First-principles data

Calculations on GaCuO₂ (R3̄m, rhombohedral) with a learned potential, harmonic, at constant volume, without any electrons' part, on a structure that the potential relaxed and DFT didn't yield a harmonic heat capacity at 298 K by a learned potential of 75.6 J/(mol K).